First-principles data

compound & symmetry & method & result \\
\hline
BaLaZnRuO6 & P1 & r2SCAN & V_zz at the Ru nucleus -0.47 ×10²¹ V/m²; η_Q(Ru) 0.78; Ru NQCC (absolute value) 5.20 MHz; frequency of the uppermost Ru NQR line 1.43 MHz \\
Mg8Pt2In & C2/m & r2SCAN & V_zz at the In nucleus -9.09 ×10²¹ V/m²; η_Q(In) 0.72; In NQCC (absolute value) 170 MHz; frequency of the uppermost In NQR line 27.0 MHz \\
Mg2Am3Sb3O14 & R-3m, #166 & r2SCAN & V_zz at the Sb nucleus -15.0 ×10²¹ V/m²; η_Q(Sb) 0.21; Sb NQCC (absolute value) 197 MHz; frequency of the uppermost Sb NQR line 58.4 MHz \\
Ti5Sb3N & P63/mcm & r2SCAN & V_zz at the Sb nucleus -18.2 ×10²¹ V/m²; η_Q(Sb) 0.86; Sb NQCC (absolute value) 239 MHz; frequency of the uppermost Sb NQR line 64.6 MHz; V_zz at the N nucleus -0.45 ×10²¹ V/m²; η_Q(N) 0.00 \\
LiMgAlH6 & P321, #150 & r2SCAN & V_zz at the Li nucleus -0.025 ×10²¹ V/m²; η_Q(Li) 0.10; Li NQCC (absolute value) 0.024 MHz; frequency of the uppermost Li NQR line 0.012 MHz; V_zz at the Mg nucleus 0.35 ×10²¹ V/m²; η_Q(Mg) 0.04 \\
Co2TiGe & P63/mmc, #194 & r2SCAN & V_zz at the Co nucleus -2.02 ×10²¹ V/m²; η_Q(Co) 0.43; Co NQCC (absolute value) 20.5 MHz; frequency of the uppermost Co NQR line 4.30 MHz; V_zz at the Ti nucleus -1.39 ×10²¹ V/m²; η_Q(Ti) 0.19 \\
Ba3Fe3NbSi2O14 & P321 & r²SCAN+U & V_zz at the Nb nucleus -3.36 ×10²¹ V/m²; η_Q(Nb) 0.04; Nb NQCC (absolute value) 26.0 MHz; frequency of the uppermost Nb NQR line 4.33 MHz; V_zz at the Si nucleus -2.50 ×10²¹ V/m²; η_Q(Si) 0.01 \\
Ba4Au3Sn & Pmm2, #25 & r2SCAN & V_zz at the Sn nucleus -15.4 ×10²¹ V/m²; η_Q(Sn) 0.07 \\
TlAgBiBr6 & P-31c, #163 & r²SCAN+rVV10 & V_zz at the Tl nucleus -0.08 ×10²¹ V/m²; η_Q(Tl) 0.00; V_zz at the Ag nucleus 0.18 ×10²¹ V/m²; η_Q(Ag) 0.00; V_zz at the Bi nucleus 2.54 ×10²¹ V/m²; η_Q(Bi) 0.00 \\
VPd6Hg & P4/mmm & r2SCAN & V_zz at the V nucleus 2.38 ×10²¹ V/m²; η_Q(V) 0.00; V NQCC (absolute value) 2.99 MHz; frequency of the uppermost V NQR line 0.641 MHz \\
Ba2Ir3PdSb4 & P-4m2, #115 & r2SCAN & V_zz at the Ba nucleus -2.31 ×10²¹ V/m²; η_Q(Ba) 0.73; Ba NQCC (absolute value) 13.2 MHz; frequency of the uppermost Ba NQR line 7.16 MHz; V_zz at the Pd nucleus 4.84 ×10²¹ V/m²; η_Q(Pd) 0.00 \\
La3VN5 & I4/mcm & r2SCAN & V_zz at the V nucleus -2.79 ×10²¹ V/m²; η_Q(V) 0.00; V NQCC (absolute value) 3.51 MHz; frequency of the uppermost V NQR line 0.751 MHz \\
AgGaTeSe & Cc, #9 & r²SCAN+rVV10 & V_zz at the Ag nucleus 3.83 ×10²¹ V/m²; η_Q(Ag) 0.18; V_zz at the Ga nucleus -0.179 ×10²¹ V/m²; η_Q(Ga) 0.47; Ga NQCC (absolute value) 0.739 MHz; frequency of the uppermost Ga NQR line 0.382 MHz \\
Ba3Au2Ga2 & Immm, #71 & r2SCAN & V_zz at the Ga nucleus -1.43 ×10²¹ V/m²; η_Q(Ga) 0.16; Ga NQCC (absolute value) 5.92 MHz; frequency of the uppermost Ga NQR line 2.97 MHz \\
NaP4N7 & C2/c, #15 & r2SCAN & V_zz at the Na nucleus -0.38 ×10²¹ V/m²; η_Q(Na) 0.98; Na NQCC (absolute value) 0.966 MHz; frequency of the uppermost Na NQR line 0.554 MHz \\
ScCo2SiC & Cmcm, #63 & r2SCAN & V_zz at the Sc nucleus 1.22 ×10²¹ V/m²; η_Q(Sc) 0.73; Sc NQCC (absolute value) 6.47 MHz; frequency of the uppermost Sc NQR line 1.31 MHz; V_zz at the Co nucleus 4.39 ×10²¹ V/m²; η_Q(Co) 0.27 \\
Sr4Mg3F14 & P-62m & r2SCAN & V_zz at the Mg nucleus 2.01 ×10²¹ V/m²; η_Q(Mg) 0.28; Mg NQCC (absolute value) 9.66 MHz; frequency of the uppermost Mg NQR line 2.85 MHz \\
RbAcGeO4 & P21/m & r2SCAN & V_zz at the Ge nucleus -4.93 ×10²¹ V/m²; η_Q(Ge) 0.06; Ge NQCC (absolute value) 23.4 MHz; frequency of the uppermost Ge NQR line 3.90 MHz \\
WMo2Te2Se2S2 & P3m1 & r²SCAN+rVV10 & V_zz at the W nucleus -20.0 ×10²¹ V/m²; η_Q(W) 0.00 \\
SrAu2ZnIn & I-4m2 & r2SCAN & V_zz at the Sr nucleus 4.79 ×10²¹ V/m²; η_Q(Sr) 0.00; Sr NQCC (absolute value) 35.3 MHz; frequency of the uppermost Sr NQR line 5.89 MHz; V_zz at the Zn nucleus -0.20 ×10²¹ V/m²; η_Q(Zn) 0.00 \\
Pd12AuB4 & Im-3, #204 & r2SCAN & V_zz at the Pd nucleus 4.10 ×10²¹ V/m²; η_Q(Pd) 0.90; Pd NQCC (absolute value) 65.4 MHz; frequency of the uppermost Pd NQR line 17.6 MHz; V_zz at the Au nucleus 0.00 ×10²¹ V/m²; V_zz at the B nucleus 0.20 ×10²¹ V/m² \\
Mo2O3F & Cmcm, #63 & r²SCAN+U & V_zz at the F nucleus -9.84 ×10²¹ V/m²; η_Q(F) 0.17 \\
NaInGa2Cl8 & P-3, #147 & r²SCAN+rVV10 & V_zz at the Na nucleus -0.24 ×10²¹ V/m²; η_Q(Na) 0.00; Na NQCC (absolute value) 0.601 MHz; frequency of the uppermost Na NQR line 0.301 MHz; V_zz at the In nucleus -0.055 ×10²¹ V/m²; η_Q(In) 0.00 \\
Sr3VBr8 & C222, #21 & r²SCAN+U+rVV10 & V_zz at the V nucleus -0.65 ×10²¹ V/m²; η_Q(V) 0.34; V NQCC (absolute value) 0.823 MHz; frequency of the uppermost V NQR line 0.174 MHz \\